Computed values

Ru2AgCu3 (Amm2) by DFT-r2SCAN -> formation energy from the elements 0.46 eV/atom
Ba5Bi3F (I4/mcm) by r2SCAN+rVV10 and r2SCAN -> wavenumber ν̃ of the most intense IR line 209 cm-1, intensity of the strongest infrared line 557 km/mol, total IR intensity 2118 km/mol, frequency of the highest polar LO mode 249 cm-1
Sr4SeS3 (Pm-3m) by r2SCAN+rVV10 -> CBM effective mass 0.42 m_0
Sc2ZrGa2 (P4/mbm) by DFT-r2SCAN -> hyperbolic window width 0.00 eV, average interband contribution to Im(ε) in the 800–2500 nm range 28
HfZrS6 (Pm) by r2SCAN+rVV10 -> elastic shear modulus 27.2 GPa, modulus of elasticity 67.6 GPa, transverse contraction ratio 0.24, density 4.64 g cm⁻³, B 38.7 GPa, universal elastic anisotropy (A_U) 2.3
In2TeSe4 (I4/m), point defect N_Se by DFT-HSE06 -> (1+/0) thermodynamic transition level above the valence band edge 0.30 eV, (1+/0) thermodynamic transition level below the conduction band edge 1.75 eV, (0/1-) thermodynamic transition level above the valence band edge 0.73 eV, (0/1-) thermodynamic transition level below the conduction band edge 1.32 eV
Cr2CoGe (P4/mmm) by HSE03 -> lowest ω_opt(Γ) (< 0 if imaginary) 93.12 cm-1
CoNi3Se4 (P-43m), -1.5% (110) biaxial strain, out-of-plane dimension fixed by DFT-PBEsol -> net magnetization 0.15 μ_B/atom